## Ba1 Hf2 N4 Sr1 (P21)
r²SCAN results
ρ: 6.70 g/cm^3
ΔE vs. competing phases: 127 meV per atom
cohesive energy per atom: 5.93 eV atom⁻¹